- Mg2HgZnS4 [I-42m, tetragonal]: r2SCAN electron band mass 0.22 m_e